Calculated properties

Q: What does r2SCAN with HSE06's shift give for a-Se-Te-Ge (25 at.% Te and 22 at.% Ge, balance Se) (remark: a learned potential made the glass)?
A: The refractive index at a wavelength of 1550 nm is 2.868.

Task: estimate the r2SCAN+rVV10 result for La4 S1 Se2 Sn1 (Imma, no. 74).
Answer: average Bader charge of La 1.56 e, average Bader charge of Sn -1.78 e, average Bader charge of Se -1.46 e and average Bader charge of S -1.53 e

Task: estimate the DFT (r2SCAN) result for Ge1 Ho1 Ir1 (Pnma, no. 62).
Answer: ħω_p 2.73 eV, root mean square (RMS) electron velocity on the Fermi surface 4.15 ×10⁵ m/s, ρλ 29.1 ×10⁻¹⁶ Ω m², lowest plasma frequency ω_p 2.20 eV, maximum plasma frequency 3.01 eV and product of bulk resistivity and mean free path (ρ_0λ) along the optimal axis 22.4 ×10⁻¹⁶ Ω m²

Q: What does r2SCAN+rVV10 give for La2YScBi4 (P2/m)?
A: The absorptive part of the interband relative permittivity at 3 eV is 13 and the absorptive part of the interband relative permittivity at 5 eV is 9.1.

Q: What does DFT (r2SCAN) give for TiCoRhIr (Pmmm)?
A: The lightness (L*) is 83, the CIE 1976 a* coordinate is -1, the CIELAB b* is -4 and the colour coordinate C* (CIELAB) is 4.

Task: estimate the r2SCAN+U result for Cu1 K1 O4 P1 (Pbca, no. 61).
Answer: number of electrons in occupied 3p states per K atom 6.0, centroid of the occupied K 3p PDOS (E_VBM = 0) -11.29 eV, number of electrons in occupied 3d states per Cu atom 9.2, centroid of the occupied Cu 3d PDOS (E_VBM = 0) -3.34 eV, number of electrons in occupied 3p states per P atom 1.1 and centroid of the occupied P 3p PDOS (E_VBM = 0) -5.00 eV

Q: What does DFT-PBEsol give for Cu2 Se2 Si1 Te2 Zn1 (C2, no. 5)?
A: The CBM effective mass is 0.06 m₀.

Task: estimate the DFT (r2SCAN) result for Ga2 Mn1 Zr1 (P4/mmm, no. 123).
Answer: lightness (L*) 77, CIE 1976 a* coordinate -2, CIELAB b* 3 and colour coordinate C* (CIELAB) 3

Q: What does DFT (r2SCAN) give for Cs1 F6 K1 Pt1 (P-31c, no. 163)?
A: The absolute value of eQV_zz/h at the potassium nucleus is 3.53 MHz, the max. NQR freq. (K) is 1.76 MHz, the electric field gradient V_zz at F is 21.2 ×10²¹ V/m² and the EFG asymmetry (F) is 0.03.

Q: What does rVV10 give for Zr2PbGeS6Se2 (Cm) (-0.5% biaxial strain in the (100) plane)?
A: The strain-induced change in total energy is 0.285 meV per atom and the half-trace of the in-plane stress tensor (compression negative) is -0.370 GPa.

Q: What does DFT (r2SCAN) give for c-Zr3N4 (I-43d, no. 220) (biaxially strained by +0.5% in the (110) plane)?
A: The min. optical phonon freq. at Γ (imag. as negative) is 123.2 cm-1.

Q: What does r2SCAN with HSE06 band edges give for Li replacing Sr in P10 Si7 Sr1 (P1, no. 1)?
A: The (1+/0) thermodynamic transition level above the valence band edge is 0.23 eV, the (1+/0) thermodynamic transition level below the conduction band edge is 1.13 eV, the (0/1-) thermodynamic transition level above the valence band edge is 0.48 eV and the (0/1-) thermodynamic transition level below the conduction band edge is 0.88 eV.

Task: estimate the DFT (r2SCAN) result for Cu1 Mn1 Ni2 (I4/mmm, no. 139).
Answer: saturation magnetisation μ_0M_s 1.15 T and spin polarisation at the Fermi level -23 %

Task: estimate the the study of adsorption in HSE06 (starting from r2SCAN's structures) result for Cu1 Ga2 Li1 Te4(100) surface (I-4, no. 82).
Answer: CO adsorption energy (HSE06) -0.44 eV

Q: What does DFT (r2SCAN) give for As4 Cs3 P3 (R3, no. 146)?
A: The r2SCAN electronic dielectric constant is 4.91.

Task: estimate the r2SCAN+rVV10 result for Tl2Y2Te3Se (P3m1).
Answer: shortest Y–Se bond length 2.90 Å, shortest Y–Te bond length 3.06 Å, shortest Tl–Se bond length 3.37 Å and shortest Tl–Te bond length 3.41 Å

Q: What does MS0 give for Cu1 In1 Y2 (Fm-3m, no. 225)?
A: The mean atomic volume is 24 Å³ per atom.

Q: What does DFT (r2SCAN) give for the 193Ir Mössbauer effect in Ir1 K1 O8 P2 (C2/m, no. 12)?
A: The isomer shift at Ir nuclei with respect to a metallic Ir absorber is -0.60 mm/s.

Task: estimate the the Boltzmann equation for a metal (r2SCAN, scaled by Ziman's formula, with PBEsol's spin-orbit correction) result for Ta1 Tc1 (Pm-3m, no. 221) (spin-orbit: if heavy).
Answer: Ziman resistivity ρ_e-ph at T = 77 K (r²SCAN plus SOC correction, if any) 0.48 μΩ·cm

Task: estimate the MS0 result for Mg substituting for In in Ag4InBi (F-43m) (1 in 4) (remark: doubtful).
Answer: substitutional energy -0.6 eV

Q: What does DFT-PBEsol give for La2 Mg1 O6 Zr1 (R3, no. 146)?
A: The calculated E_gap is 4.3 eV.

Task: estimate the DFT (r2SCAN) result for a-S-Ge-Te (21 at.% Ge and 14 at.% Te, balance S) (remark: a learned potential made the glass).
Answer: zero-frequency dielectric constant 7.946

Task: estimate the PET-OMat-S (machine-learned potential) result for Cr5 W1 (C2/m, no. 12).
Answer: min. optical phonon freq. at Γ (imag. as negative) 153.9 cm-1

Task: estimate the DFT (r2SCAN) result for Na4BeAlSi4O12Cl (I-4).
Answer: shortest Si–O bond length 1.59 Å, shortest Be–O bond length 1.63 Å, shortest Al–O bond length 1.75 Å, shortest Na–O bond length 2.29 Å and shortest Na–Cl bond length 2.70 Å